Simulation summary

Crystal  Symmetry  Case  Method  Remark  Result
yttrium tantalum boride (YTaB4)  P6/mmm, hexagonal  -  r2SCAN meta-GGA  -  total DOS at the Fermi energy calculated with SOC 0.15 per eV per atom; cohesive energy per atom with spin-orbit coupling (SOC) 6.85 eV/atom
TiClI2  Cmcm, orthorhombic  neutral missing I atom (v_I), 32-atom cell  HSE06+D3(BJ)  -  calculated largest energy gap near the Fermi level 0.630 eV; calculated energy gap between occupied and unoccupied states 0.630 eV; total spin magnetic moment of the cell 7 Bohr magnetons; maximum local spin moment 0.910 Bohr magnetons
GeTeSe  Immm, orthorhombic  hole transport  r²SCAN with spin–orbit coupling  The undoped crystal's own electrons and holes change the coefficient by 10 μV/K or more up to 10²¹ per cm³ at 300 K, up to 10²¹ at 600 K and up to 10²¹ at 900 K, and the second set's often at heavier doping and lower temperature too. Those values hang on the overlap, and on giving electrons and holes the same relaxation time. r2SCAN can close a real gap  thermopower S with 1e+18 carriers/cm³ at 900 K 4 μV/K; thermopower S with 1e+19 carriers/cm³ at 900 K 4 μV/K; thermopower S with 1e+20 carriers/cm³ at 900 K 7 μV/K; thermopower S with 1e+21 carriers/cm³ at 900 K 30 μV/K
CaMg30VO32  P4/mmm  -  r²SCAN+U  -  average volume per atom 9 Å³/atom